DFT results

formula & symmetry & method & result \\
\hline
trigonal Bi & P-3m1 & r2SCAN+rVV10 & volume of the conventional unit cell (2 atoms) 76.36 Å³ \\
orthorhombic VLaP2 & Pnma & r2SCAN+rVV10 & volume of the conventional unit cell 322.7 Å³; number of atoms in the cell 16 \\
trigonal Be7PbS5Se3 & P3m1 & DFT (PBEsol) & volume of the conventional unit cell 269.6 Å³; number of atoms in the cell 16 \\
monoclinic Mo2VZrN4 & P2/m & r2SCAN meta-GGA & volume of the conventional unit cell 81.43 Å³; number of atoms in the cell 8 \\